formula, symmetry, functional, isochoric specific heat at 298 K [J/(g K)]
SnB5O7F3, Cmc21, r2SCAN, 0.652